Computed values

Fe<sub>3</sub>MnSi<sub>4</sub> (space group R3) was studied in DFT-r2SCAN, where its volume of the conventional unit cell (hexagonal axes, Z = 3) equals 266.9 Å³ and its volume per atom equals 11.12 Å³.